Calculated properties

r²SCAN gives KTlCdF₄ in I4mm, tetragonal a mean Bader effective charge Q_B of K of 0.90 e, a mean Bader effective charge Q_B of Tl of 0.86 e, a mean Bader effective charge Q_B of Cd of 1.48 e and a mean Bader effective charge Q_B of F of -0.81 e. r²SCAN predicts that BaZnGa₆ in P4/mmm, tetragonal has a mean Bader effective charge Q_B of Ba of 1.19 e, a mean Bader effective charge Q_B of Zn of -0.15 e and a mean Bader effective charge Q_B of Ga of -0.17 e. r²SCAN+rVV10 predicts that Ag₂ICl₂ in Immm, orthorhombic has a mean Bader effective charge Q_B of Ag of 0.61 e, a mean Bader effective charge Q_B of I of -0.10 e and a mean Bader effective charge Q_B of Cl of -0.56 e. r²SCAN gives YAm4O9 in Imm2 a mean Bader effective charge Q_B of Y of 2.20 e, a mean Bader effective charge Q_B of Am of 2.29 e and a mean Bader effective charge Q_B of O of -1.26 e. r²SCAN+U predicts that SrCa₃V₄O₁₂ in Pm, monoclinic has a mean Bader effective charge Q_B of Sr of 1.61 e, a mean Bader effective charge Q_B of Ca of 1.62 e, a mean Bader effective charge Q_B of V of 2.21 e and a mean Bader effective charge Q_B of O of -1.27 e. r²SCAN predicts that Cs₂Rb₃KF₆ in C2/m, monoclinic has a mean Bader effective charge Q_B of Cs of 0.89 e, a mean Bader effective charge Q_B of Rb of 0.88 e, a mean Bader effective charge Q_B of K of 0.88 e and a mean Bader effective charge Q_B of F of -0.88 e. r²SCAN gives Ca₃Cu₈Ag in R3m, rhombohedral a mean Bader effective charge Q_B of Ca of 1.31 e, a mean Bader effective charge Q_B of Cu of -0.44 e and a mean Bader effective charge Q_B of Ag of -0.38 e. r²SCAN predicts that Sc3Ir4Zn in R-3m has a mean Bader effective charge Q_B of Sc of 1.62 e, a mean Bader effective charge Q_B of Ir of -1.34 e and a mean Bader effective charge Q_B of Zn of 0.48 e. r²SCAN predicts that Y₃Au₄Zn₇ in C2/m, monoclinic has a mean Bader effective charge Q_B of Y of 1.77 e, a mean Bader effective charge Q_B of Au of -1.37 e and a mean Bader effective charge Q_B of Zn of 0.02 e. r²SCAN+rVV10 gives GeAsTe₃ in P3̄1m, trigonal a mean Bader effective charge Q_B of Ge of 0.31 e, a mean Bader effective charge Q_B of As of 0.27 e and a mean Bader effective charge Q_B of Te of -0.19 e. r²SCAN predicts that SrRhC2 in Amm2 has a mean Bader effective charge Q_B of Sr of 1.47 e, a mean Bader effective charge Q_B of Rh of -0.04 e and a mean Bader effective charge Q_B of C of -0.72 e. r²SCAN+rVV10 gives C₇H₅BF₂O₃ in P2₁/c, monoclinic a mean Bader effective charge Q_B of C of 0.22 e, a mean Bader effective charge Q_B of H of 0.32 e, a mean Bader effective charge Q_B of B of 2.31 e, a mean Bader effective charge Q_B of O of -1.36 e and a mean Bader effective charge Q_B of F of -0.68 e. r²SCAN gives Ti₉Zn₂Al in P4/mmm, tetragonal a mean Bader effective charge Q_B of Ti of 0.51 e, a mean Bader effective charge Q_B of Zn of -1.59 e and a mean Bader effective charge Q_B of Al of -1.40 e. r²SCAN gives Cu6AgGa in P-6m2 a mean Bader effective charge Q_B of Cu of 0.00 e, a mean Bader effective charge Q_B of Ag of -0.18 e and a mean Bader effective charge Q_B of Ga of 0.21 e. r²SCAN gives Zr₆PdSn₂ in P6̄2m, hexagonal a mean Bader effective charge Q_B of Zr of 0.97 e, a mean Bader effective charge Q_B of Pd of -2.30 e and a mean Bader effective charge Q_B of Sn of -1.77 e. r²SCAN gives Ba₃Ag₃Au₂ in Cmcm, orthorhombic a mean Bader effective charge Q_B of Ba of 1.27 e, a mean Bader effective charge Q_B of Ag of -0.62 e and a mean Bader effective charge Q_B of Au of -0.98 e. r²SCAN gives ScZr₄Ni₅Sn₅ in R3m, rhombohedral a mean Bader effective charge Q_B of Sc of 1.56 e, a mean Bader effective charge Q_B of Zr of 1.56 e, a mean Bader effective charge Q_B of Ni of -1.12 e and a mean Bader effective charge Q_B of Sn of -0.44 e. r²SCAN gives Ag₂In₂SiS₆ in Cc, monoclinic a mean Bader effective charge Q_B of Ag of 0.47 e, a mean Bader effective charge Q_B of In of 1.35 e, a mean Bader effective charge Q_B of Si of 2.71 e and a mean Bader effective charge Q_B of S of -1.06 e. r²SCAN gives Sn₂IF₃ in C222₁, orthorhombic a mean Bader effective charge Q_B of Sn of 1.50 e, a mean Bader effective charge Q_B of I of -0.63 e and a mean Bader effective charge Q_B of F of -0.79 e. r²SCAN predicts that Na₄ReN₃ in Cc, monoclinic has a mean Bader effective charge Q_B of Na of 0.84 e, a mean Bader effective charge Q_B of Re of 1.28 e and a mean Bader effective charge Q_B of N of -1.54 e. r²SCAN+rVV10 gives GaIrS₃ in P2₁/m, monoclinic a mean Bader effective charge Q_B of Ga of 1.23 e, a mean Bader effective charge Q_B of Ir of 0.62 e and a mean Bader effective charge Q_B of S of -0.62 e. r²SCAN gives NdMnB4 in Pbam a mean Bader effective charge Q_B of Nd of 1.60 e, a mean Bader effective charge Q_B of Mn of 0.74 e and a mean Bader effective charge Q_B of B of -0.58 e. r²SCAN+rVV10 gives AgHgInBr₄ in C2/m, monoclinic a mean Bader effective charge Q_B of Ag of 0.39 e, a mean Bader effective charge Q_B of Hg of 0.19 e, a mean Bader effective charge Q_B of In of 1.44 e and a mean Bader effective charge Q_B of Br of -0.50 e. r²SCAN+rVV10 predicts that LiLaCl₄ in I4₁/a, tetragonal has a mean Bader effective charge Q_B of Li of 0.91 e, a mean Bader effective charge Q_B of La of 2.15 e and a mean Bader effective charge Q_B of Cl of -0.76 e.